Q: What does PBEsol+DMFT give for the (100) surface of HfTi2O (Cmmm) (4.6 Å film)?
A: The electronic heat capacity coefficient γ is 12.104 mJ/(mol K²).

Q: What does PBEsol+DMFT give for Mg4RhAg3 (P4/mmm)?
A: The electronic heat capacity coefficient γ is 6.088 mJ/(mol K²).